* (2 1 0)-oriented CoNiP surface (space group Pnma): RPBE (remark: relaxed again to a volume 9% larger than its try's) adsorption energy of N by RPBE -0.08 eV, adsorption energy of O by RPBE 0.28 eV, adsorption energy of N less that of O by RPBE -0.35 eV
* (0 1 0)-oriented Th2Ni6Ru2P surface (space group Amm2): RPBE adsorption energy of N by RPBE -1.27 eV